Within DFT (r2SCAN), tetragonal Li2NpPuF8 (I-4, tetragonal) is found to have a magnetic moment of 1.00 μB per formula unit.
tetragonal Ta3MnFe2 (P4/mmm, tetragonal) was studied in DFT (PBEsol) (remark: doubtful), where its magnetic moment equals 1.70 μB per formula unit.
hexagonal SrAg4Al6 (P-6m2, hexagonal) was studied in DFT (r2SCAN), where its magnetic moment equals 0.00 μB per formula unit.
monoclinic Mn6SSe2Te3 (Pm, monoclinic) was studied in hybrid DFT (HSE06) (remark: not the ground state), where its magnetic moment equals 30.00 μB per formula unit.
hexagonal Ti2Mn3Ge (P63/mmc, hexagonal) was studied in DFT (r2SCAN) (remark: the magnetic order is undecided), where its magnetic moment equals 1.05 μB per formula unit.
Within DFT (r2SCAN), trigonal MnCoGa (P3m1, trigonal) is found to have a magnetic moment of 1.05 μB per formula unit.
tetragonal CsMn2SbS (I4mm, tetragonal) was studied in r2SCAN+rVV10, where its magnetic moment equals 0.00 μB per formula unit.
Within r2SCAN+U, orthorhombic Ba4La2Ni3O10 (Fmmm, orthorhombic) is found to have a magnetic moment of 0.00 μB per formula unit.
tetragonal Ta2MnRu3 (P4/mmm, tetragonal) was studied in PBEsol+SOC (remark: other calculations of this phase find no net moment), where its magnetic moment equals 4.40 μB per formula unit.
monoclinic Hf3N (P2/m, monoclinic) was studied in DFT (r2SCAN), where its magnetic moment equals 0.00 μB per formula unit.
Within PBE0, orthorhombic TeO2 (Fdd2, orthorhombic) is found to have a magnetic moment of 0.00 μB per formula unit.
rhombohedral Sc2SeS (R3m, rhombohedral) was studied in DFT (r2SCAN), where its magnetic moment equals 0.00 μB per formula unit.